DFT results

Q: What does hybrid DFT (HSE06) give for tetragonal ZnSnP2(100) on cubic GaAs(100), fit 2 (remark: not checked against measurements)?
A: The band offset VBM(film) − VBM(substrate) is -0.29 eV and the band offset CBM(film) − CBM(substrate) is 0.09 eV.
As measured, the interface of GaAs with ZnSnP2 has a valence band offset of 0.13 eV (GaAs's edge is the higher) and a conduction band offset of 0.03 eV (GaAs's edge is the higher, staggered gaps).